With r²SCAN+rVV10 and r²SCAN, we obtain for HfBa2SeS3 (space group Immm, orthorhombic) a mean energy of the longitudinal polar phonons of 27 meV.
With r²SCAN, we obtain for CuBiSrOSe2 (space group P21/m, monoclinic) a mean energy of the longitudinal polar phonons of 24 meV.
Calculations on TaAlBaO5 (space group C2/c, monoclinic) with r²SCAN yield a mean energy of the longitudinal polar phonons of 72 meV.
With r²SCAN+rVV10 and r²SCAN, we obtain for Zr3TiS8 (space group R-3m) a mean energy of the longitudinal polar phonons of 35 meV.